Compound & Space group & Method & Largest local spin moment inside an integration sphere [μB] \\
\hline
FeMnSrAs$_2$ & I-4m2 & r²SCAN & 3.59 \\
In$_2$Au$_7$MnSb$_2$ & I4/mmm & r²SCAN & 4.37 \\